Computed values

We ran r2SCAN meta-GGA on a Ta2MoO6(100) slab (space group C2/m) (top layer Mo, then O, from the bulk band edges) and found that its E_vac − E_VBM is 4.1 eV.